Computed values

## Ba₂Pd₇ZnP₃ (I4̄m2)
DFT (r2SCAN) results
unscreened plasma energy of free electrons: 3.45 eV
least unscreened plasma energy over polarisations: 1.76 eV
lowest plasmon: 12.18 eV
sunlight absorbed by an opaque piece: 45 %
daylight through a 10 nm film: 33 %
width of hyperbolic range: 0.00 eV

## Zn₂NF (Pna2₁), CB electrons
r²SCAN with spin–orbit coupling results
Seebeck coefficient at 600 K (doping 1e+18 per cm³): -458 μV/K
Seebeck coefficient at 600 K (doping 1e+19 per cm³): -264 μV/K
Seebeck coefficient at 600 K (doping 1e+20 per cm³): -101 μV/K

## Mg₁₁Hg₄GeTe₁₆ (P1)
HSEsol results
magnetic moment: 0.00 μB per atom

## KHgF₄ (I4/mcm)
DFT (r2SCAN) results
magnetic moment: 0.00 μB per atom